DFT results

* Cu2TlF8 [I422]: DFT-r2SCAN magnetic moment 0.1 μB/atom
* MgEr2Se4 [Fd-3m], Er vacancy defect: r2SCAN+rVV10 with HSE06 band edges (remark: further charges may be stable) zero-phonon line energy E_ZPL for capture of an electron by the defect with charge -2 0.80 eV, Franck-Condon shift d_FC for capture of an electron by a center of charge -2 0.49 eV, average phonon energy for electron capture in charge state -2 21 meV, S (Huang–Rhys, lower bound) for e⁻ capture at q = -2 23.4, classical barrier for nonradiative electron capture in the -2 charge state 0.05 eV
* VRuRhPt [Pmmm]: r2SCAN+SOC density of states N(E) averaged over approximately E_F ± 0.2 eV 0.538 states/eV per atom, Fermi velocity averaged over the Fermi surface 4.890 10⁵ m/s
* Ga12Pt7La2 [P-6]: DFT-r2SCAN (remark: metallic, and in good metals electrons carry most of the heat) bulk modulus divided by modulus of rigidity 3.03, longitudinal wave velocity 4.00 km s⁻¹, speed of sound (transverse waves) 1.92 km s⁻¹, average elastic wave velocity v_m 2.15 km s⁻¹, Debye temperature θ_D 247 K, minimum lattice thermal conductivity 0.65 W m⁻¹ K⁻¹